DFT results

V3ZrO9 (P-1) by r²SCAN+U (remark: the magnetic order is undecided) -> maximum local magnetic moment 0.66 μ_B, μ_0M_s 0.06 T, ferromagnetic stabilization energy relative to the lowest competing magnetic order -1 meV per magnetic atom
V2Ti2O7 (P-1) by r²SCAN+U -> maximum local magnetic moment 1.46 μ_B, μ_0M_s 0.00 T, ferromagnetic stabilization energy relative to the lowest competing magnetic order -34 meV per magnetic atom